First-principles data

[r²SCAN] PtCu₉Au₂ (space group P4/mmm, no. 123): density of states at the Fermi energy = 0.22 per eV per atom
[r2SCAN+rVV10] MnSbS₃ (space group Pnma, no. 62): density of states at the Fermi energy = 0.093 per eV per atom
[r²SCAN] CmPN₃ (space group P2₁, no. 4): density of states at the Fermi energy = 0.19 per eV per atom
[r²SCAN] BaNi₁₂B₆ (space group R3̄m, no. 166): density of states at the Fermi energy = 0.47 per eV per atom
[r²SCAN] NbNi₃Pt₄ (space group I4/mmm, no. 139): density of states at the Fermi energy = 0.69 per eV per atom
[r²SCAN] Ag₃Ga₆Al (space group P3̄m1, no. 164): density of states at the Fermi energy = 0.27 per eV per atom
[r²SCAN] Sc₁₀Al₃Sb₃ (space group P6̄2m, no. 189): density of states at the Fermi energy = 0.66 per eV per atom
[r²SCAN] HfRhPtZn (space group F4̄3m, no. 216): density of states at the Fermi energy = 0.66 per eV per atom
[r²SCAN] TmPdAs (space group Pnma, no. 62): density of states at the Fermi energy = 0.015 per eV per atom
[r²SCAN] BaCu₂S₃ (space group Immm, no. 71): density of states at the Fermi energy = 0.49 per eV per atom
[r²SCAN] Mg3Au2Ga2 (space group Cmmm): density of states at the Fermi energy = 0.30 per eV per atom
[r²SCAN] Y₃ZnAl₃ (space group C2/m, no. 12): density of states at the Fermi energy = 0.48 per eV per atom
[r²SCAN] Hf₅VRu₄ (space group P4/mmm, no. 123): density of states at the Fermi energy = 0.20 per eV per atom
[r²SCAN] Lu₃Ru (space group Pnma, no. 62): density of states at the Fermi energy = 0.53 per eV per atom
[r²SCAN] Y₂ScCu₄Ge₂Si₂ (space group Immm, no. 71): density of states at the Fermi energy = 0.18 per eV per atom
[r²SCAN] WAs₂ (space group Cmc2₁, no. 36): density of states at the Fermi energy = 0.18 per eV per atom
[r²SCAN] HfZrMnIr (space group F4̄3m, no. 216): density of states at the Fermi energy = 0.19 per eV per atom
[r²SCAN] Sc5Rh6Al (space group Immm): density of states at the Fermi energy = 0.21 per eV per atom
[r²SCAN] La₃Ga₂Al₄ (space group C2/m, no. 12): density of states at the Fermi energy = 0.50 per eV per atom
[r²SCAN] AgMnSe₂ (space group P3̄m1, no. 164): density of states at the Fermi energy = 0.34 per eV per atom
[r²SCAN] Sc₃IrGaAl₂Ge₂ (space group Amm2, no. 38): density of states at the Fermi energy = 0.27 per eV per atom
[r²SCAN] ScB₂C₂ (space group Pbam, no. 55): density of states at the Fermi energy = 0.18 per eV per atom
[r²SCAN] LiGdCu₂P₂ (space group P3̄m1, no. 164): density of states at the Fermi energy = 0.047 per eV per atom
[r²SCAN] La₆IrGa₂ (space group Amm2, no. 38): density of states at the Fermi energy = 0.75 per eV per atom
[r²SCAN] TiNb₃Mo₄ (space group Pmmm, no. 47): density of states at the Fermi energy = 0.88 per eV per atom
[r²SCAN] Al₂Ti₅N₃ (space group R3̄m, no. 166): density of states at the Fermi energy = 0.53 per eV per atom
[r²SCAN] G-phase Zr₆Ni₇Al₁₆: density of states at the Fermi energy = 0.43 per eV per atom
[r²SCAN] V₃Mn₈Ga (space group P3m1, no. 156): density of states at the Fermi energy = 0.72 per eV per atom
[r²SCAN] Nb4SiC3 (space group P63/mmc): density of states at the Fermi energy = 0.45 per eV per atom
[r²SCAN] Pd6AlSb2 (space group P-62m): density of states at the Fermi energy = 0.18 per eV per atom
[r²SCAN] Ga6Al5 (space group C2/m): density of states at the Fermi energy = 0.36 per eV per atom
[r²SCAN] Sc₂Ni₃Ru (space group P6₃/mmc, no. 194): density of states at the Fermi energy = 1.08 per eV per atom